DFT results

We ran HSE06 on Cs2KIrBr6 (Fm-3m) and found that its unit cell volume (Z = 4) is 1441 Å³. When ScB₇N₈ (Cm) is calculated with GFN1-xTB (tight binding), the cell volume (32 atoms) is 290.2 Å³. When Fe6BGe2 (P-62m) is calculated with r2SCAN, the unit cell volume is 102.4 Å³ and the number of formula units Z is 1. When SnFe₂Ge (P-3m1) is calculated with r2SCAN, the unit cell volume is 1389 Å³ and the number of formula units Z is 18. We ran PBE on AlIr₃Ta₂Li₂ (R3m) and found that its cell volume V (hexagonal axes) is 352.6 Å³, its number of formula units Z is 3 and its volume per atom is 14.69 Å³. When Mg4PdCu2 (R-3m) is calculated with HSE06, the cell volume (hexagonal axes) is 370.5 Å³ and the number of atoms in the cell is 21. We ran LDA on BiSbTi4O11 (Cm) and found that its unit-cell volume (Z = 2) is 398.5 Å³ and its volume per atom is 11.72 Å³. We ran r2SCAN on TcSn₂Zr₁₂SiO₃₂ (C2) and found that its cell volume V (96 atoms) is 1070 Å³. We ran r2SCAN on Al₃Au₄ (I4/mmm) and found that its unit cell volume (Z = 2) is 231.0 Å³. When SrCaGa3Al (P3m1) is calculated with r2SCAN, the conventional cell volume is 138.4 Å³ and the number of atoms in the cell is 6. When VFeCoNi (Pmmm) is calculated with r2SCAN, the unit cell volume is 45.20 Å³, the number of atoms in the cell is 4 and the volume per atom is 11.30 Å³. When Ge₂Sb₂Te₅ (Cm) is calculated with PBEsol, the unit-cell volume (Z = 2) is 534.5 Å³. We ran PET-OMat-S (machine-learned potential) on Ni₃CuCa₈ (Pm) and found that its unit cell volume (12 atoms) is 346.8 Å³. We ran PBEsol on PdAu3 (I4/mmm) and found that its cell volume (8 atoms) is 130.5 Å³ and its volume per atom is 16.31 Å³. When AlNi₂Mo (P6₃/mmc) is calculated with PBEsol, the unit-cell volume (Z = 2) is 101.7 Å³ and the volume per atom is 12.71 Å³. When Cs2CdGe3Se8 (P212121) is calculated with r2SCANh, the unit cell volume (56 atoms) is 1846 Å³. When α-Li₂O is calculated with PBE+D3, the cell volume V is 92.64 Å³ and the number of atoms in the cell is 12. When BiBa₂I (R-3m) is calculated with SCAN+rVV10, the cell volume V (hexagonal axes, 12 atoms) is 551.2 Å³. When GaRu₂Sc₃ (P4/mmm) is calculated with PBEsol, the unit-cell volume is 100.2 Å³ and the number of atoms in the cell is 6. We ran r2SCAN on fluorite-type CoSi₂ and found that its cell volume is 150.0 Å³ and its number of formula units Z is 4. When TaPdS2 (P-6m2) is calculated with PBEsol, the unit cell volume (Z = 1) is 68.64 Å³. We ran PBEsol on BiTeF (R-3m) and found that its volume of the conventional unit cell (hexagonal axes, Z = 6) is 466.5 Å³. We ran r2SCAN+rVV10 on NbTcO6 (R3) and found that its cell volume (hexagonal axes) is 307.2 Å³ and its number of formula units Z is 3. We ran PBEsol on ZrHfMg₂N₄ (P2/m) and found that its cell volume V is 89.71 Å³ and its number of formula units Z is 1. When LiAlI4 (I-4) is calculated with SG4 (remark: doubtful: it relaxed to a cell whose proportions differ from the given one's by over 8%), the unit cell volume (Z = 2) is 503.2 Å³. We ran PET-MAD-S 1.6+D3(BJ) (machine-learned potential) on BiTeCl (P63mc) and found that its unit cell volume (6 atoms) is 196.9 Å³. When C₁₄H₆Mn₂O₆ (P-1) is calculated with PET-OMAD-S+D3(BJ) (machine-learned potential), the volume of the conventional unit cell is 325.1 Å³ and the number of atoms in the cell is 28. When AlCu₂Mo (P4/mmm) is calculated with LAK, the cell volume V (Z = 1) is 55.33 Å³ and the volume per atom is 13.83 Å³. When V₂Ti₂HfN₅ (R3m) is calculated with SevenNet-l3i5 (machine-learned potential), the unit cell volume (hexagonal axes) is 288.9 Å³, the number of formula units Z is 3 and the volume per atom is 9.631 Å³. When Sc₄PSe₂S (P2/m) is calculated with r2SCAN, the unit cell volume (8 atoms) is 154.5 Å³ and the volume per atom is 19.31 Å³. When Mg₃Ru₂Ti₃ (P-62m) is calculated with MACE-MPA-0 (machine-learned potential), the unit cell volume (Z = 1) is 138.4 Å³. We ran PBEsol on half-Heusler PtTiGe and found that its cell volume is 207.5 Å³ and its number of formula units Z is 4.